{"compound": "Mo2YCaO8", "space_group": "I-4, #82", "method": "r2SCAN+U shifted to the HSE06 gap", "n(0)": 2.22, "electronic contribution to the dielectric constant": 4.93, "real refractive index (589 nm)": 2.11, "long-wavelength birefringence": 0.064, "Δn at 589 nm": 0.199, "E_onset (direct absorption, α = 1/μm) [eV]": 1.62}
{"compound": "In9Ag2Ca3", "space_group": "Immm, #71", "method": "DFT-r2SCAN", "remark": "metallic, and in good metals electrons carry most of the heat", "bulk modulus divided by modulus of rigidity": 2.09, "longitudinal wave velocity [km/s]": 3.58, "transverse acoustic velocity [km/s]": 1.93, "average sound speed v_avg [km/s]": 2.16, "Debye temperature [K]": 220, "minimum lattice thermal conductivity κ_min [W m⁻¹ K⁻¹]": 0.49}
{"compound": "(NH4)2Ni(H2P2O7)2·2H2O", "space_group": "P-1, #2", "method": "r2SCAN+U+rVV10", "E_hull [meV atom⁻¹]": 0.0, "theoretical density [g/cc]": 2.28}
{"compound": "Mo4GaLi2Cs3O16", "space_group": "I-42d, #122", "method": "DFT-r2SCAN", "magnitude of the Ga quadrupole coupling constant [MHz]": 4.13, "max. NQR freq. (Ga) [MHz]": 2.06, "electric field gradient (EFG) V_zz at molybdenum nuclei [×10²¹ V/m²]": 2.21, "η_Q(Mo)": 0.70, "magnitude of the Mo quadrupole coupling constant [MHz]": 1.17, "max. NQR freq. (Mo) [MHz]": 0.326}
{"compound": "Ba2Ag4GeBi3", "space_group": "P-4m2, #115", "method": "r2SCAN+rVV10", "magnitude of the Ge quadrupole coupling constant [MHz]": 63.0, "max. NQR freq. (Ge) [MHz]": 10.5}
{"compound": "CuLuBa2O4", "space_group": "P4/mmm, #123", "method": "DFT-r2SCAN", "enthalpy of formation [eV/atom]": -2.73}
{"compound": "MoMn2", "space_group": "I4/mmm, #139", "method": "DFT-r2SCAN", "remark": "doubtful; without LO-TO splitting", "maximum zone-center phonon frequency (no LO-TO splitting) [cm^-1]": 274}
{"compound": "IrSr", "space_group": "Cmcm, #63", "method": "DFT-r2SCAN", "λ at the reflectance dip [nm]": 650, "reflectance R(λ_dip) [%]": 34}